Simulation summary

V5O6 (Fddd), element: Li / derived from the filling of voids (a learned potential's choice of filling) / specific capacity Q at full Li insertion 75 mAh/g